Within r²SCAN, Ba₂PtTiO₆ (Fm-3m) (300 K) is found to have a cubic force at classical thermal amplitudes (% of harmonic) of 16, a 4ph percentage of the scattering rate of heat-carrying modes of 4 and a percentage contribution of tunneling to thermal conductivity of 5.
baddeleyite-type NbON (P21/c) (at 300 K) was studied in r²SCAN, where its cubic force at classical thermal amplitudes (% of harmonic) equals 11, its 4ph percentage of the scattering rate of heat-carrying modes equals 2 and its percentage contribution of tunneling to thermal conductivity equals 2.
Within r²SCAN, La₃Bi₅O₁₂ (I-43m) (600 K) is found to have a cubic force at classical thermal amplitudes (% of harmonic) of 23, a 4ph percentage of the scattering rate of heat-carrying modes of 9 and a percentage contribution of tunneling to thermal conductivity of 41.
Within r2SCAN+rVV10, Pd₃As₂S₈ (P-3m1) (600 K) is found to have a cubic force at classical thermal amplitudes (% of harmonic) of 26, a 4ph percentage of the scattering rate of heat-carrying modes of 15 and a percentage contribution of tunneling to thermal conductivity of 11.
Within r2SCAN+rVV10, InSnTe (R-3m) (600 K) is found to have a cubic force at classical thermal amplitudes (% of harmonic) of 27, a 4ph percentage of the scattering rate of heat-carrying modes of 25 and a percentage contribution of tunneling to thermal conductivity of 3.
Within r²SCAN, CuHPO₄ (R-3) (300 K) is found to have a cubic force at classical thermal amplitudes (% of harmonic) of 15.
Within r²SCAN, KBaB₅O₉ (P2₁/c) (600 K) is found to have a cubic force at classical thermal amplitudes (% of harmonic) of 18, a 4ph percentage of the scattering rate of heat-carrying modes of 28 and a percentage contribution of tunneling to thermal conductivity of 52.
Within r²SCAN, Co4SnS8 (F-43m) (at 600 K) is found to have a cubic force at classical thermal amplitudes (% of harmonic) of 21, a 4ph percentage of the scattering rate of heat-carrying modes of 5 and a percentage contribution of tunneling to thermal conductivity of 3.
Within r²SCAN, GaPO₃S (P1) (300 K) is found to have a cubic force at classical thermal amplitudes (% of harmonic) of 14.
CoTi₂O₂(PO₄)₂ (P2₁/c) (600 K) was studied in r2SCAN+U, where its cubic force at classical thermal amplitudes (% of harmonic) equals 19, its 4ph percentage of the scattering rate of heat-carrying modes equals 15 and its percentage contribution of tunneling to thermal conductivity equals 32.
Within r²SCAN, ordered Sn₀.₅Ge₀.₅O₂ (I4₁md) (300 K) is found to have a cubic force at classical thermal amplitudes (% of harmonic) of 12, a 4ph percentage of the scattering rate of heat-carrying modes of 5 and a percentage contribution of tunneling to thermal conductivity of 3.
Co5FeS8 (F-43m) (at 300 K) was studied in r²SCAN, where its cubic force at classical thermal amplitudes (% of harmonic) equals 17, its 4ph percentage of the scattering rate of heat-carrying modes equals 4 and its percentage contribution of tunneling to thermal conductivity equals 1.
Ba₂YFe₃O₈ (P4/mmm) (600 K) was studied in r2SCAN+U, where its cubic force at classical thermal amplitudes (% of harmonic) equals 22, its 4ph percentage of the scattering rate of heat-carrying modes equals 13 and its percentage contribution of tunneling to thermal conductivity equals 26.
Within r2SCAN+rVV10, Ba₃LaS₄ (P2/c) (600 K) is found to have a cubic force at classical thermal amplitudes (% of harmonic) of 26, a 4ph percentage of the scattering rate of heat-carrying modes of 19 and a percentage contribution of tunneling to thermal conductivity of 5.
Ge₂Se₃ (R-3m) (300 K) was studied in r2SCAN+rVV10, where its cubic force at classical thermal amplitudes (% of harmonic) equals 20, its 4ph percentage of the scattering rate of heat-carrying modes equals 6 and its percentage contribution of tunneling to thermal conductivity equals 4.
Within r2SCAN+U, ScGaCr₂O₆ (R3) (300 K) is found to have a cubic force at classical thermal amplitudes (% of harmonic) of 14, a 4ph percentage of the scattering rate of heat-carrying modes of 3 and a percentage contribution of tunneling to thermal conductivity of 2.
MgScMoO4 (Imma) (at 300 K) was studied in r2SCAN+U, where its cubic force at classical thermal amplitudes (% of harmonic) equals 16, its 4ph percentage of the scattering rate of heat-carrying modes equals 3 and its percentage contribution of tunneling to thermal conductivity equals 1.
SrZnMn(PO₄)₂ (P-1) (300 K) was studied in r2SCAN+U, where its cubic force at classical thermal amplitudes (% of harmonic) equals 14, its 4ph percentage of the scattering rate of heat-carrying modes equals 8 and its percentage contribution of tunneling to thermal conductivity equals 17.
Within r²SCAN, SmZnPO (R-3m) (300 K) is found to have a cubic force at classical thermal amplitudes (% of harmonic) of 18, a 4ph percentage of the scattering rate of heat-carrying modes of 7 and a percentage contribution of tunneling to thermal conductivity of 2.
Within r2SCAN+U, FeOsO₄ (I4₁md) (300 K) is found to have a cubic force at classical thermal amplitudes (% of harmonic) of 15, a 4ph percentage of the scattering rate of heat-carrying modes of 4 and a percentage contribution of tunneling to thermal conductivity of 2.
Within r2SCAN+U, MgMnB₂O₅ (P-1) (300 K) is found to have a cubic force at classical thermal amplitudes (% of harmonic) of 13, a 4ph percentage of the scattering rate of heat-carrying modes of 10 and a percentage contribution of tunneling to thermal conductivity of 9.
Within r²SCAN, Nb₃Si₂ (P4/mbm) (300 K) is found to have a cubic force at classical thermal amplitudes (% of harmonic) of 12, a 4ph percentage of the scattering rate of heat-carrying modes of 5 and a percentage contribution of tunneling to thermal conductivity of 1.
Within r²SCAN, PtIn₆Si₂O₉ (Fm-3m) (600 K) is found to have a cubic force at classical thermal amplitudes (% of harmonic) of 19, a 4ph percentage of the scattering rate of heat-carrying modes of 21 and a percentage contribution of tunneling to thermal conductivity of 32.
Within r²SCAN, K₂SrV₄O₁₂ (P4/nbm) (300 K) is found to have a cubic force at classical thermal amplitudes (% of harmonic) of 15.
Within r2SCAN+U, Gd₃FeO₆ (Cmc2₁) (300 K) is found to have a cubic force at classical thermal amplitudes (% of harmonic) of 16, a 4ph percentage of the scattering rate of heat-carrying modes of 5 and a percentage contribution of tunneling to thermal conductivity of 8.
matlockite-type SrClF (300 K) was studied in r²SCAN, where its cubic force at classical thermal amplitudes (% of harmonic) equals 18, its 4ph percentage of the scattering rate of heat-carrying modes equals 10 and its percentage contribution of tunneling to thermal conductivity equals 5.
pre-perovskite PbTiO₃ (300 K) was studied in r²SCAN, where its cubic force at classical thermal amplitudes (% of harmonic) equals 16, its 4ph percentage of the scattering rate of heat-carrying modes equals 23 and its percentage contribution of tunneling to thermal conductivity equals 29.
Within r²SCAN, SrTa₂O₆ (C2/m) (300 K) is found to have a cubic force at classical thermal amplitudes (% of harmonic) of 14, a 4ph percentage of the scattering rate of heat-carrying modes of 6 and a percentage contribution of tunneling to thermal conductivity of 3.
Within r²SCAN, In₃S₄ (Fd-3m) (300 K) is found to have a cubic force at classical thermal amplitudes (% of harmonic) of 25, a 4ph percentage of the scattering rate of heat-carrying modes of 5 and a percentage contribution of tunneling to thermal conductivity of 31.
Within r²SCAN, zinc-blende BePo (F-43m) (at 600 K) is found to have a cubic force at classical thermal amplitudes (% of harmonic) of 25, a 4ph percentage of the scattering rate of heat-carrying modes of 19 and a percentage contribution of tunneling to thermal conductivity of 1.
Ba3Al2As4 (Pnma) (at 300 K) was studied in r2SCAN+rVV10, where its cubic force at classical thermal amplitudes (% of harmonic) equals 20, its 4ph percentage of the scattering rate of heat-carrying modes equals 5 and its percentage contribution of tunneling to thermal conductivity equals 12.
Ba3Y(BO3)3 (R-3) (at 300 K) was studied in r²SCAN, where its cubic force at classical thermal amplitudes (% of harmonic) equals 14, its 4ph percentage of the scattering rate of heat-carrying modes equals 8 and its percentage contribution of tunneling to thermal conductivity equals 20.